{"formula": "HgC3NH4Cl2", "sg": "#2", "xc": "r2SCAN+rVV10", "lattice vibrational entropy at 50 K [J/(mol K)]": 41, "lattice vibrational entropy at 100 K [J/(mol K)]": 90, "lattice vibrational entropy at 200 K [J/(mol K)]": 162, "lattice vibrational entropy at 298 K [J/(mol K)]": 213, "lattice vibrational entropy at 600 K [J/(mol K)]": 328, "lattice vibrational entropy at 1000 K [J/(mol K)]": 434}
{"formula": "cubic perovskite CsYbF3", "xc": "r2SCAN meta-GGA", "E_hull [meV per atom]": 4, "energy of cohesion [eV atom⁻¹]": 4.66, "electronic density of states at the Fermi level N(EF) [per eV per atom]": 0.28, "bare Sommerfeld coefficient [mJ/(mol K²)]": 3.35, "mass density [g cm⁻³]": 6.23, "formation energy per atom including spin-orbit coupling [eV atom⁻¹]": -3.572}
{"formula": "Ti3Hf", "sg": "P63/mmc", "xc": "PBEsol+DMFT", "electronic heat capacity coefficient [mJ/(mol K²)]": 11.964}
{"formula": "TaRhAu", "sg": "#107", "xc": "PBEsol+DMFT", "electronic heat capacity coefficient [mJ/(mol K²)]": 4.236}
{"formula": "Ti4ZnAl5", "sg": "P4/m", "xc": "r2SCAN meta-GGA", "E_hull [meV per atom]": 7, "energy of cohesion [eV atom⁻¹]": 4.25, "electronic density of states at the Fermi level N(EF) [per eV per atom]": 0.53, "bare Sommerfeld coefficient [mJ/(mol K²)]": 12.4, "mass density [g cm⁻³]": 4.13}
{"formula": "Ta2MnCoIr2Zn2", "sg": "#115", "xc": "r2SCAN meta-GGA", "E_hull [meV per atom]": 27, "energy of cohesion [eV atom⁻¹]": 5.55, "electronic density of states at the Fermi level N(EF) [per eV per atom]": 0.30, "bare Sommerfeld coefficient [mJ/(mol K²)]": 5.68, "mass density [g cm⁻³]": 14.23, "formation energy per atom including spin-orbit coupling [eV atom⁻¹]": -0.416}
{"formula": "VFeAs2", "sg": "#31", "xc": "r2SCAN meta-GGA", "E_hull [meV per atom]": 26, "energy of cohesion [eV atom⁻¹]": 4.12, "electronic density of states at the Fermi level N(EF) [per eV per atom]": 0.25, "bare Sommerfeld coefficient [mJ/(mol K²)]": 2.32, "mass density [g cm⁻³]": 7.15}
{"formula": "Sc2Au3Al", "sg": "#164", "xc": "r2SCAN meta-GGA", "E_hull [meV per atom]": 83, "energy of cohesion [eV atom⁻¹]": 4.42, "electronic density of states at the Fermi level N(EF) [per eV per atom]": 0.48, "bare Sommerfeld coefficient [mJ/(mol K²)]": 6.78, "mass density [g cm⁻³]": 10.76, "formation energy per atom including spin-orbit coupling [eV atom⁻¹]": -0.792}
{"formula": "paramontroseite VO2", "sg": "#62", "case": "(010) plane strained biaxially by -2.4%, remaining dimensions unchanged", "xc": "PBEsol+DMFT", "electronic heat capacity coefficient [mJ/(mol K²)]": 24.603}
{"formula": "Ti2Co4GaAl", "sg": "P4/mmm", "case": "P4/mmm order with 100% unlike pairs", "xc": "PBEsol+DMFT", "electronic heat capacity coefficient [mJ/(mol K²)]": 36.720}
{"formula": "β-CsCl", "xc": "r2SCAN+rVV10", "lattice vibrational entropy at 50 K [J/(mol K)]": 24.8, "lattice vibrational entropy at 100 K [J/(mol K)]": 51.4, "lattice vibrational entropy at 200 K [J/(mol K)]": 83.6, "lattice vibrational entropy at 298 K [J/(mol K)]": 103.0, "lattice vibrational entropy at 600 K [J/(mol K)]": 137.6, "lattice vibrational entropy at 1000 K [J/(mol K)]": 163.2, "observed": "CsCl (Pm-3m): standard entropy = 101.17 J/(mol K) (298 K)"}
{"formula": "Pd3P2S8", "sg": "P-3m1", "xc": "r2SCAN+rVV10", "lattice vibrational entropy at 50 K [J/(mol K)]": 44, "lattice vibrational entropy at 100 K [J/(mol K)]": 117, "lattice vibrational entropy at 200 K [J/(mol K)]": 251, "lattice vibrational entropy at 298 K [J/(mol K)]": 355, "lattice vibrational entropy at 600 K [J/(mol K)]": 562, "lattice vibrational entropy at 1000 K [J/(mol K)]": 723}
{"formula": "VAgGa", "sg": "P4/nmm", "xc": "PBEsol+DMFT", "electronic heat capacity coefficient [mJ/(mol K²)]": 4.368}
{"formula": "amorphous Y83Si17 oxynitride with 43% N", "xc": "r2SCAN+rVV10", "remark": "a learned potential made the glass", "phonon entropy Sph (T = 300 K) [k_B per atom]": 2.43, "zero-point energy per atom [meV per atom]": 66.9}
{"formula": "Sc3HfC2Se2", "sg": "P3m1", "xc": "r2SCAN meta-GGA", "E_hull [meV per atom]": 58, "energy of cohesion [eV atom⁻¹]": 6.22, "electronic density of states at the Fermi level N(EF) [per eV per atom]": 0.29, "bare Sommerfeld coefficient [mJ/(mol K²)]": 5.60, "mass density [g cm⁻³]": 6.34, "formation energy per atom including spin-orbit coupling [eV atom⁻¹]": -1.373}
{"formula": "Ca2MnPd7P3", "sg": "#119", "xc": "r2SCAN meta-GGA", "E_hull [meV per atom]": 0.0, "energy of cohesion [eV atom⁻¹]": 4.40, "electronic density of states at the Fermi level N(EF) [per eV per atom]": 0.33, "bare Sommerfeld coefficient [mJ/(mol K²)]": 10.1, "mass density [g cm⁻³]": 7.39}
{"formula": "TiAu2", "sg": "I4/mmm", "xc": "PBEsol+DMFT", "electronic heat capacity coefficient [mJ/(mol K²)]": 6.894}
{"formula": "quartz (SiO2)", "sg": "#154", "case": "at 3 GPa", "xc": "r2SCAN meta-GGA", "lowest zone-centre optic mode frequency (negative when imaginary) [cm^-1]": 143.4, "mean linear expansion coefficient α at room temperature [ppm/°C]": 7.211, "α⊥c(300 K) [ppm/°C]": 8.529, "αc at room temperature [ppm/°C]": 4.575, "mean Gruneisen parameter ⟨γ⟩ (300 K)": 0.571, "Cp (300 K) [J/(mol K)]": 43.65, "observed": "SiO2 (alpha, P3121) at ambient pressure: heat capacity = 44.43 J/(mol K) (298 K); SiO2 (low quartz, P3121) at ambient pressure: linear thermal expansion coefficient = 14 10⁻⁶/K (along c, 273 to 833 K); SiO2 (quartz, P3121) at ambient pressure: linear thermal expansion coefficient = 12.6 10⁻⁶/K (293 K, average value), linear thermal expansion coefficient = 13.7 10⁻⁶/K (in the basal plane); SiO2 (α-quartz, P3121) at ambient pressure: Grüneisen parameter = 0.69 (single crystal, 298 K)"}
{"formula": "non-crystalline TaZrOx (Ta:Zr = 70:30)", "xc": "r2SCAN+rVV10", "remark": "a learned potential made the glass", "phonon entropy Sph (T = 300 K) [k_B per atom]": 2.39, "zero-point energy per atom [meV per atom]": 70.9}
{"formula": "zero-dimensional perovskite Cs4SnBr6", "xc": "r2SCAN+rVV10", "Cv (T = 50 K) [J/(mol K)]": 198, "Cv (T = 100 K) [J/(mol K)]": 251, "Cv (T = 200 K) [J/(mol K)]": 268, "Cv (T = 298 K) [J/(mol K)]": 272, "Cv (T = 600 K) [J/(mol K)]": 274, "Cv (T = 1000 K) [J/(mol K)]": 274}
{"formula": "non-crystalline Al-Hf-Si-O-N (cation ratio Al:Hf:Si = 70:22:8, N/(N+O) = 0.34)", "xc": "r2SCAN+rVV10", "remark": "a learned potential made the glass", "phonon entropy Sph (T = 300 K) [k_B per atom]": 1.74, "zero-point energy per atom [meV per atom]": 87.8}
{"formula": "Y4PtIn3", "sg": "P4/mmm", "xc": "r2SCAN meta-GGA", "E_hull [meV per atom]": 54, "energy of cohesion [eV atom⁻¹]": 4.45, "electronic density of states at the Fermi level N(EF) [per eV per atom]": 0.52, "bare Sommerfeld coefficient [mJ/(mol K²)]": 9.84, "mass density [g cm⁻³]": 7.37, "formation energy per atom including spin-orbit coupling [eV atom⁻¹]": -0.777}
{"formula": "MgTiIrPt", "sg": "#216", "xc": "r2SCAN meta-GGA", "E_hull [meV per atom]": 94, "energy of cohesion [eV atom⁻¹]": 5.64, "electronic density of states at the Fermi level N(EF) [per eV per atom]": 0.64, "bare Sommerfeld coefficient [mJ/(mol K²)]": 6.00, "mass density [g cm⁻³]": 12.63, "formation energy per atom including spin-orbit coupling [eV atom⁻¹]": -0.822}
{"formula": "HfTa4B6", "sg": "#65", "xc": "r2SCAN meta-GGA", "E_hull [meV per atom]": 12, "energy of cohesion [eV atom⁻¹]": 7.77, "electronic density of states at the Fermi level N(EF) [per eV per atom]": 0.15, "bare Sommerfeld coefficient [mJ/(mol K²)]": 3.8, "mass density [g cm⁻³]": 13.46, "formation energy per atom including spin-orbit coupling [eV atom⁻¹]": -0.927}